Computed values

Q: What does LDA (VWN) give for monoclinic ordered TlI0.5Cl0.5 (Pm, monoclinic) (remark: doubtful: it includes the strain energy of another functional's geometry)?
A: The energy of mixing from TlI and TlCl in the Cmcm structure is 43.34 meV/atom.